DFT results

NpPd2Sb (Cm) by r²SCAN+rVV10 => calculated band gap Eg 0.0 eV
Y3Al3Si2 (Cmcm) by r2SCAN => C11 149 GPa, C12 63.1 GPa, C13 64.1 GPa, C22 145 GPa, C23 16.1 GPa, C33 145 GPa
Ba6PuO8 (Fm-3m) by r2SCAN => V/N 22 Å3/atom
La3ONS2 (C2/m), p-type transport by HSE06 with spin–orbit coupling => Seebeck coefficient S at T = 600 K and doping concentration 1e+18 cm⁻³ 783 μV K⁻¹, Seebeck coefficient S at T = 600 K and doping concentration 1e+19 cm⁻³ 584 μV K⁻¹, Seebeck coefficient S at T = 600 K and doping concentration 1e+20 cm⁻³ 386 μV K⁻¹, Seebeck coefficient S at T = 600 K and doping concentration 1e+21 cm⁻³ 188 μV K⁻¹
F-43m YNiBi(100) on R-3m CuAlO2(01-12) by r²SCAN+rVV10 with HSE06 band edges => VBO (film − the substrate) 2.33 eV, CBO (film − the substrate) -0.95 eV
TiTa2Se4S2 (P3m1) by r²SCAN+rVV10 => Ti 3d partial density of states at the Fermi level per eV per Ti atom 1.13, Ta 5d partial density of states at the Fermi level per eV per Ta atom 0.79, Se 4p partial density of states at the Fermi level per eV per Se atom 0.12, S 3p partial density of states at the Fermi level per eV per S atom 0.084
BiIrS2 (R-3m) by HSE06 => calculated band gap Eg 0.0 eV
YMnAlO5 (Pbam) by r²SCAN+U => RMS atomic displacement (Al, a axis, 298 K) 0.057 Å, Al rms displacement from equilibrium along b, ⟨u_b²⟩^(1/2), at 298 K 0.057 Å, square root of the c-axis mean-square displacement (MSD) of Al at 298 K 0.056 Å, RMS atomic displacement (O, a axis, 298 K) 0.072 Å, O rms displacement from equilibrium along b, ⟨u_b²⟩^(1/2), at 298 K 0.067 Å, square root of the c-axis mean-square displacement (MSD) of O at 298 K 0.062 Å
Sr2TaMoO6 (Fm-3m) by r²SCAN+U => maximum spin moment within an atomic sphere 1.61 Bohr magnetons
CaNiF6 (R-3) by PBEsol => strong-absorption edge at α = 10 × 10⁴ cm⁻¹ 2.595 eV, Im(ñ) at 589 nm 0.153, n(193 nm) 0.679, Im(ñ) at 193 nm 0.016
ferroelectric orthorhombic hafnium oxide, Ti on the Hf site adjacent to a vacant Hf site by r2SCAN (remark: Ti_Hf–v_Hf(-5) may not be converged; Ti_Hf–v_Hf can rearrange into a lower defect; v_Hf(-4) may not be converged; v_Hf can rearrange into a lower defect) => E_bind for Ti_{Hf}⁻ + Vac_{Hf}⁴⁻ -> (Ti_{Hf}–Vac_{Hf})⁵⁻ (energy cost of separating the pair) -0.36 eV
CaNiRhGe2 (I-4m2) by r2SCAN => bulk modulus B 103 GPa
Al8SbAs7 (F-43m), vacant As site, 24g (0.5, 0.25, 0.25), in the defect's most favourable growth limit by r²SCAN with HSE06 band edges => E_f(q = +1, EF = E_VBM) 1.87 eV, E_f(q = 0, EF = E_VBM) 2.92 eV, E_f(q = -1, EF = E_VBM) 3.98 eV
PbGeSi6 (Cm) by PBEsol => heat of formation 0.2 eV/atom
MgNiF6 (R-3) by r²SCAN+U => 1D u_rms(Mg) at 0 K 0.052 Å, 1D u_rms(Ni) at 0 K 0.036 Å, 1D u_rms(F) at 0 K 0.061 Å
MgZr5 (P4/mmm) by r2SCAN => ⟨q_Bader⟩(Zr) -0.20 e
Y2Co5P2 (P4/mmm), (001) plane strained biaxially by -1.5% by HSE06 => calculated band gap Eg 0.0 eV
CsSnI3 (cesium tin iodide) (Pnma) by r²SCAN+rVV10 => occupied I 5p band centre relative to the VBM -2.78 eV
Ce2AcPt4 (Immm) by r2SCAN => Drude plasma frequency 2.58 eV, √⟨v_F²⟩ 2.09 ×10⁵ m/s, product of resistivity and mean free path 20.1 ×10⁻¹⁶ Ω m², lowest Drude plasma frequency 2.49 eV, ħω_p (max) 2.69 eV, figure of merit ρλ along the optimal transport axis 17.7 ×10⁻¹⁶ Ω m²
K3Nb8O21 (P63/mcm) by r2SCAN => closest Nb–O contact distance 1.91 Å, closest K–O contact distance 2.83 Å
Pd2Pt5Zn (I4/mmm) by r2SCAN => modulus of rigidity 72 GPa, Young's modulus E 196 GPa
Ca2Co5C4 (Fmmm) by r2SCAN => Co 3d PDOS per atom integrated over occupied states 7.7, occupied Co 3d band centre relative to EF -2.71 eV, C 2p PDOS per atom integrated over occupied states 3.5, occupied C 2p band centre relative to EF -5.15 eV
Li2Cu2O(SO4)2 (P42) by r2SCAN => m*_DOS (electrons) 10 m₀, effective DOS Nc (T = 300 K) 7.9e+20 cm^-3, splitting between the lowest CB and the next like-spin CB 0.04 eV, mh 11 m₀, hole DOS effective mass 10 m₀, NV (300 K) 8.1e+20 cm^-3
Y2OS2 (P21/c), (001) surface, ending in S over S and O by r2SCAN => specific surface energy 0.9 J m⁻²
Ba3MgW2O9 (C2) by HSE06 => maximum magnitude of the atomic-sphere moment μ(W) 0.36 Bohr magnetons
MgHgZn2S4 (I-42m), (001) surface, ending in half a plane of Zn over 2 S, from the bulk band edges by r2SCAN => surface electron affinity (EA) 4.0 eV
KPrTe2 (R-3m) by r²SCAN+rVV10 => B/G 1.60, compressional wave velocity 3.36 km/s, shear-wave speed cs 1.96 km/s, mean sound velocity vm 2.18 km/s, θ_Debye 194 K, κ_min 0.36 W m-1 K-1
Ba3Pd7Cu2 (R-3m) by r2SCAN (remark: metallic, and in good metals electrons carry most of the heat) => B/G 2.77, compressional wave velocity 3.86 km/s, shear-wave speed cs 1.91 km/s, mean sound velocity vm 2.14 km/s, θ_Debye 235 K, κ_min 0.58 W m-1 K-1
Rb3YF6 (101) (I4/mmm) by r2SCAN => VBM depth below vacuum 6.4 eV
Ba2Au7Ga12 (P-3) by r2SCAN => Ga 4p PDOS per atom integrated over occupied states 2.2, occupied Ga 4p band centre relative to EF -3.68 eV
Ac2C2Te (C2/c) by r2SCAN => net magnetization 0.0 Bohr magnetons per atom
SnGe3Te4 (Pmmm) by r²SCAN+rVV10 => heat of formation -0.1 eV/atom